{"compound": "WAs2S2", "space_group": "Pc", "method": "r2SCAN+rVV10", "unit cell volume (40 atoms) [Å³]": 835.6}
{"compound": "CaY₃Co", "space_group": "Pm3̄m", "method": "r²SCAN", "unit cell volume [Å³]": 153.8, "number of atoms in the cell": 5}
{"compound": "U₂NiHgSn₂", "space_group": "P6̄m2", "method": "PET-OMat-S (machine-learned potential)", "unit cell volume [Å³]": 130.6, "number of atoms in the cell": 6}
{"compound": "ZnCrNiO4", "space_group": "Imma", "method": "PBE+U", "unit cell volume [Å³]": 297.1, "number of atoms in the cell": 28}
{"compound": "Tm₃MgRh₄", "space_group": "R3̄m", "method": "r²SCAN", "unit cell volume (hexagonal axes) [Å³]": 428.2, "number of formula units Z": 3, "volume per atom [Å³]": 17.84}
{"compound": "Ce2GeCl2", "space_group": "P-3m1", "method": "r2SCAN+D3(BJ)", "unit cell volume [Å³]": 140.0, "number of formula units Z": 1, "volume per atom [Å³]": 28.00}
{"compound": "ordered Hf₀.₅Ti₀.₅Pd₂O₆", "space_group": "C2/m", "method": "HSE06", "unit cell volume [Å³]": 381.7, "number of atoms in the cell": 36, "volume per atom [Å³]": 10.60}
{"compound": "FeTi₂Si₂", "space_group": "P4/mbm", "method": "PET-OMat-S (machine-learned potential)", "unit cell volume (Z = 2) [Å³]": 139.7, "volume per atom [Å³]": 13.97}
{"compound": "LiCo₂IO₆", "space_group": "R3", "method": "PBEsol", "unit cell volume (hexagonal axes, Z = 3) [Å³]": 289.9}
{"compound": "K₂Sn₂Se₅", "space_group": "C2/c", "method": "r2SCAN+rVV10", "unit cell volume (36 atoms) [Å³]": 1067}
{"compound": "indium", "space_group": "Fm3̄m", "method": "r2SCAN+rVV10", "unit cell volume [Å³]": 102.7, "number of atoms in the cell": 4}
{"compound": "Bi₂RuO₇", "space_group": "P1̄", "method": "r2SCAN+rVV10", "unit cell volume [Å³]": 1075, "number of formula units Z": 8}
{"compound": "Ba2AlSbO6", "space_group": "Fm-3m", "method": "r²SCAN", "unit cell volume (Z = 4) [Å³]": 506.6}
{"compound": "Zr3Pd", "space_group": "Pm-3n", "method": "HISS", "unit cell volume [Å³]": 164.1, "number of atoms in the cell": 8, "volume per atom [Å³]": 20.51}
{"compound": "antifluorite rubidium monoxide", "space_group": "Fm3̄m", "method": "r²SCAN", "unit cell volume (12 atoms) [Å³]": 307.1}
{"compound": "Na₃AgS₂", "space_group": "Ibam", "method": "r²SCAN", "unit cell volume [Å³]": 553.0, "number of atoms in the cell": 24}
{"compound": "Ga₅As₃Se₃", "space_group": "Pmm2", "method": "PET-OMAD-S (machine-learned potential)", "unit cell volume [Å³]": 261.2, "number of atoms in the cell": 11}
{"compound": "NbNi₂Si₂", "space_group": "I4/mmm", "method": "r²SCAN", "unit cell volume (Z = 2) [Å³]": 127.6}
{"compound": "Al₃BSb₄", "space_group": "Amm2", "method": "r²SCAN", "unit cell volume (16 atoms) [Å³]": 425.1}
{"compound": "CsBa₂Au₅", "space_group": "Cmcm", "method": "r²SCAN", "unit cell volume [Å³]": 977.3, "number of atoms in the cell": 32}
{"compound": "Mg2ZrRh4Ge", "space_group": "P4/mmm", "method": "PBEsol", "unit cell volume (8 atoms) [Å³]": 118.1}
{"compound": "ZrTi5C2N2", "space_group": "C2", "method": "MACE-MPA-0 (machine-learned potential)", "unit cell volume [Å³]": 243.1, "number of atoms in the cell": 20}
{"compound": "Na₂ZnSnSe₄", "space_group": "Fmm2", "method": "MACE-MPA-0 (machine-learned potential)", "unit cell volume [Å³]": 2413, "number of atoms in the cell": 96}
{"compound": "In4Al3GaS2Se6", "space_group": "P3m1", "method": "PET-OMat-S+D3(BJ) (machine-learned potential)", "unit cell volume (16 atoms) [Å³]": 413.0, "volume per atom [Å³]": 25.81}
{"compound": "NiTi₅Nb₁₈O₃₆", "space_group": "P3", "method": "r2SCAN+U", "unit cell volume [Å³]": 786.0, "number of formula units Z": 1}
{"compound": "indium(III) phosphide", "space_group": "P4/nmm", "method": "r2SCAN+D3(BJ)", "unit cell volume (4 atoms) [Å³]": 88.29, "volume per atom [Å³]": 22.07}
{"compound": "BaRhZn₂", "space_group": "R3̄m", "method": "r²SCAN", "unit cell volume (hexagonal axes, 12 atoms) [Å³]": 281.7}
{"compound": "BaW₂ReN₆", "space_group": "Amm2", "method": "r²SCAN", "unit cell volume [Å³]": 293.0, "number of atoms in the cell": 20, "volume per atom [Å³]": 14.65}
{"compound": "zinc silicon nitride", "space_group": "R3m", "method": "PBE", "unit cell volume (hexagonal axes) [Å³]": 129.4, "number of formula units Z": 3}
{"compound": "hexagonal iron(II) telluride", "space_group": "P6₃/mmc", "method": "PBE", "unit cell volume (Z = 2) [Å³]": 74.37, "volume per atom [Å³]": 18.59}
{"compound": "CaLaScO₄", "space_group": "I4mm", "method": "r²SCAN", "unit cell volume (Z = 2) [Å³]": 206.6}
{"compound": "ordered Mg₀.₂Cd₀.₂Zn₀.₆O", "space_group": "R3m", "method": "PBE", "unit cell volume (hexagonal axes, 30 atoms) [Å³]": 393.7}